Task: estimate the r²SCAN result for NbMoN (P4/nmm).
Answer: cell volume 74.46 Å³ and number of atoms in the cell 6

Q: What does r²SCAN give for orthorhombic magnesium germanium nitride (Pna2$_1$, orthorhombic)?
A: The cell volume is 187.8 Å³ and the number of formula units Z is 4.

Q: What does GGA-PBE give for Au4PbSnP4 (Amm2)?
A: The cell volume is 430.4 Å³, the number of atoms in the cell is 20 and the volume per atom is 21.52 Å³.

Task: estimate the r²SCAN result for B2 ZrCo (remark: not the ground state).
Answer: cell volume 33.06 Å³ and number of atoms in the cell 2

Q: What does vdW-DF-cx give for cubic iron (Fm$\bar{3}$m, cubic) (remark: doubtful)?
A: The cell volume is 39.72 Å³ and the number of atoms in the cell is 4.

Task: estimate the r²SCAN result for monoclinic Ni$_3$Pt$_3$Ge$_4$ (Cm, monoclinic).
Answer: cell volume (20 atoms) 291.6 Å³

Q: What does MACE-MPA-0+D3(BJ) (machine-learned potential) give for monoclinic C$_3$H$_6$N$_6$O$_5$ (P2$_1$/c, monoclinic)?
A: The cell volume (80 atoms) is 837.2 Å³.

Task: estimate the PET-MAD-S 1.6 (machine-learned potential) result for rhombohedral ordered Hg$_3$P$_{0.5}$As$_{1.5}$ (R$\bar{3}$m, rhombohedral).
Answer: cell volume (hexagonal axes, 30 atoms) 792.2 Å³

Task: estimate the GFN1-xTB (tight binding) result for monoclinic Sn$_5$Ge$_3$ (Cm, monoclinic).
Answer: cell volume 473.7 Å³ and number of formula units Z 2

Q: What does GGA-PBEsol give for tetragonal Al$_4$Cu$_5$ (I4/mmm, tetragonal)?
A: The cell volume is 233.3 Å³ and the number of atoms in the cell is 18.

Q: What does PET-OMAD-S (machine-learned potential) give for orthorhombic SnSr$_2$P$_2$ (Immm, orthorhombic)?
A: The cell volume is 244.6 Å³, the number of formula units Z is 2 and the volume per atom is 24.46 Å³.

Q: What does r2SCAN+rVV10 give for hexagonal AuLaGe (P6$_3$mc, hexagonal)?
A: The cell volume is 141.2 Å³ and the number of formula units Z is 2.

Q: What does PET-MAD-S 1.6+D3(BJ) (machine-learned potential) give for trigonal Al$_2$PSb (P3m1, trigonal)?
A: The cell volume is 97.82 Å³, the number of formula units Z is 1 and the volume per atom is 24.45 Å³.

Task: estimate the r²SCAN result for Sr3Zn4Ge4 (Immm).
Answer: cell volume (22 atoms) 491.9 Å³

Q: What does r2SCAN+SOC give for rhombohedral CuV$_2$C (R3m, rhombohedral)?
A: The cell volume (hexagonal axes, 12 atoms) is 136.2 Å³.

Q: What does GGA-PBE give for NbRu (P4/mmm)?
A: The cell volume (2 atoms) is 31.84 Å³.